{"compound": "monoclinic IrNiAg₃Pt₂", "space_group": "Cm, #8", "method": "DFT-PBEsol", "DOS within ~0.2 eV of E_F [states/eV per atom]": 1.129, "spin polarization near the Fermi level [%]": -30.49, "largest local magnetic moment (spin contribution) [Bohr magnetons]": 0.621}
{"compound": "Ag6TiF12", "space_group": "R-3", "method": "DFT-r2SCAN", "net magnetization [T]": 0.083, "electron spin polarisation at ε_F [%]": -100}
{"compound": "cubic BaPtSn", "space_group": "P2₁3, #198", "method": "DFT-r2SCAN", "remark": "metallic, and in good metals electrons carry most of the heat", "Wiedemann–Franz electronic thermal conductivity at 300 K [W/m·K]": 18, "B/G": 3.25, "speed of longitudinal sound waves [km s⁻¹]": 3.14, "v_t [km s⁻¹]": 1.47, "average acoustic velocity [km s⁻¹]": 1.65, "T_D [K]": 158, "theoretical minimum κ_L [W/m·K]": 0.35}
{"compound": "Na4PmTb3S8", "space_group": "R-3m", "method": "DFT-r2SCAN", "m_e* [m_0]": 0.59}
{"compound": "tetragonal PbCaF₄", "space_group": "I4₁/amd, #141", "method": "r2SCANh", "calculated VBM–CBM gap [eV]": 5.93}
{"compound": "orthorhombic La₆CuIn₅", "space_group": "Cmmm, #65", "method": "DFT-r2SCAN", "average QTAIM charge of La [e]": 1.21, "average QTAIM charge of Cu [e]": -1.07, "average QTAIM charge of In [e]": -1.24}
{"compound": "orthorhombic LaIrC₂", "space_group": "Amm2, #38", "method": "DFT-r2SCAN", "bare conduction-electron plasma energy E_p [eV]": 1.83, "lowest of the three principal unscreened plasma energies [eV]": 1.70, "lowest plasmon excitation energy [eV]": 13.72, "solar absorptivity of the opaque material [%]": 59, "light transmittance τ_v of a 10 nm layer [%]": 31, "width of the hyperbolic frequency range [eV]": 0.00}
{"compound": "monoclinic Al₄TiO₈", "space_group": "C2/m, #12", "system": "hole-type charge carriers", "method": "r2SCAN + spin-orbit coupling", "remark": "The holes are so heavy that they may hop rather than move in bands, which the calculation assumes", "maximum power factor divided by relaxation time at 300 K [×10¹⁰ W/(m K² s)]": 11, "maximum power factor divided by relaxation time at 600 K [×10¹⁰ W/(m K² s)]": 19, "maximum power factor divided by relaxation time at 900 K [×10¹⁰ W/(m K² s)]": 25}
{"compound": "tetragonal Mg₅AlSn₄", "space_group": "P4/mmm, #123", "method": "DFT-r2SCAN", "450 nm reflectance [%]": 81, "550 nm reflectance [%]": 77, "633 nm reflectance [%]": 75, "650 nm reflectance [%]": 75}
{"compound": "orthorhombic CaGa₂S₄ (calcium thiogallate)", "space_group": "Fddd, #70", "system": "gallium vacancy defect, Wyckoff site 32h, x = 0.09, y = 0.3, z = 0.25", "method": "r2SCAN with HSE06 band edges", "remark": "further charges may be stable", "300 K emission peak width (FWHM) for capture of a CBM electron by the +1 charge state [eV]": 0.64}
{"compound": "monoclinic Ba₈NiRh₂", "space_group": "C2/m, #12", "method": "r2SCAN+rVV10", "minimum barium–rhodium bond distance d_min [Å]": 2.74, "minimum barium–nickel bond distance d_min [Å]": 2.96}
{"compound": "monoclinic C₄H₁₀CaN₂O₁₀", "space_group": "C2/c, #15", "system": "CB electrons", "method": "HSE06 + spin-orbit coupling", "remark": "The electrons are so heavy that they may hop rather than move in bands, which the calculation assumes", "maximum power factor divided by relaxation time at 300 K [×10¹⁰ W/(m K² s)]": 5.2}
{"compound": "orthorhombic Mn₂Ni", "space_group": "Pnma, #62", "method": "DFT-r2SCAN", "magnetic moment per atom [μB/atom]": 0.00}
{"compound": "BaEuMgAs2", "space_group": "Cmc21", "method": "r2SCAN+rVV10", "average QTAIM charge of Ba [e]": 1.32, "average QTAIM charge of Eu [e]": 1.28, "average QTAIM charge of Mg [e]": 1.54, "average QTAIM charge of As [e]": -2.07}
{"compound": "orthorhombic MgAl₄", "space_group": "Immm, #71", "method": "DFT-r2SCAN", "DOS at E_F [per eV per atom]": 0.38}
{"compound": "Ni2In-type strontium hydride", "method": "DFT-r2SCAN", "avg. Bader vol. (Sr) [Å3]": 18.5, "avg. Bader vol. (H) [Å3]": 11.6}
{"compound": "orthorhombic La₂Ni₉Si", "space_group": "Cmmm, #65", "system": "neutral lanthanum vacancy defect, supercell size: 36 atoms", "method": "DFT-r2SCAN", "DOS within ~0.4 eV of E_F [states/eV per atom]": 1.049}
{"compound": "Sc2Ru3Si4", "space_group": "C2/c", "method": "DFT-r2SCAN", "mean imaginary part of the interband dielectric function from 800 to 2500 nm": 17}
{"compound": "monoclinic C₁₃H₁₀N₄S", "space_group": "C2/c, #15", "method": "r2SCAN+rVV10", "hole effective mass along c [m_0]": 2.5}
{"compound": "Mg₀.₇Ga₀.₃O₁.₁₅ on top of 3C-SiC", "method": "r2SCAN with hybrid band edges", "remark": "a learned potential made the glass; this method failed its lab check", "electron barrier height [eV]": 2.11, "hole barrier height [eV]": 1.013}
{"compound": "monoclinic Al₂Ga₂S₅Se", "space_group": "C2, #5", "system": "ε_biax = +1.5% in the (001) plane, all other strains zero", "method": "DFT-PBEsol", "remark": "doubtful: two programs disagree under PBEsol", "energy relative to the unstrained structure [meV atom⁻¹]": 5.382}
{"compound": "hexagonal Ca₃AgIn₃Si₂", "space_group": "P6̄2m, #189", "method": "DFT-r2SCAN", "bulk elastic modulus [GPa]": 57}
{"compound": "monoclinic Fe₃Al₄", "space_group": "C2/m, #12", "method": "DFT-r2SCAN", "Fe 3d projected DOS at the Fermi level (states/eV per Fe atom)": 0.40, "Al 3p projected DOS at the Fermi level (states/eV per Al atom)": 0.14}
{"compound": "monoclinic Sr₂GeO₄ (strontium orthogermanate)", "space_group": "P2₁/c, #14", "system": "substitutional nitrogen impurity at the oxygen site, crystallographic site 4e, x/a = 0.28, y/b = 0.52, z/c = 0.06", "method": "r2SCAN with HSE06 band edges", "(1-/0) thermodynamic transition level above the valence band edge [eV]": 3.04, "(1-/0) thermodynamic transition level below the conduction band edge [eV]": 2.48}
{"compound": "triclinic Y₂GeO₄(CO₃)", "space_group": "P1̄, #2", "system": "CB electrons", "method": "r2SCAN + spin-orbit coupling", "thermoelectric power (TEP) at 900 K with doping of 1e+18 per cubic centimetre [μV K⁻¹]": -615, "thermoelectric power (TEP) at 900 K with doping of 1e+19 per cubic centimetre [μV K⁻¹]": -418, "thermoelectric power (TEP) at 900 K with doping of 1e+20 per cubic centimetre [μV K⁻¹]": -232, "thermoelectric power (TEP) at 900 K with doping of 1e+21 per cubic centimetre [μV K⁻¹]": -99}
{"compound": "orthorhombic CoTa₂S₅", "space_group": "Cmcm, #63", "method": "r2SCAN + spin-orbit coupling", "MAE per unit volume [MJ/m³]": 0.40, "MAE [meV per magnetic atom]": 0.39}
{"compound": "tetragonal Mn₄Fe₂GeSi", "space_group": "P4̄m2, #115", "method": "DFT-r2SCAN", "atomic volume [A^3/atom]": 12.4}
{"compound": "hexagonal PtCu₃", "space_group": "P6₃/mmc, #194", "method": "revTPSS", "remark": "doubtful: it includes the strain energy of another functional's geometry", "energy relative to the Pm3̄m phase [meV atom⁻¹]": 21.50}
{"compound": "monoclinic Sr₄AlNbO₈", "space_group": "P2₁/c, #14", "system": "substitutional lanthanum impurity at the strontium site, 4e position (0.21, 0.22, 0.55), grown under conditions most conducive to this defect", "method": "r2SCAN with HSE06 band edges", "remark": "further charges may be stable", "formation energy (charge +1, Fermi level at VBM) [eV]": -3.77}
{"compound": "1T-zirconium disulfide", "system": "lithium in an interstitial position", "method": "DFT-HSE06", "(0/1+) thermodynamic transition level above the valence band edge [eV]": 1.66, "(0/1+) thermodynamic transition level below the conduction band edge [eV]": 0.02}
{"compound": "triclinic Mg₂As₂O₅", "space_group": "P1̄, #2", "method": "DFT-r2SCAN", "energy above the convex hull [meV atom⁻¹]": 0.0, "E_coh per atom [eV/atom]": 4.69, "calculated density [g cm⁻³]": 3.92}
{"compound": "monoclinic Li₂ScPaS₄", "space_group": "P2/m, #10", "method": "DFT-r2SCAN", "calculated VBM–CBM gap [eV]": 0.00}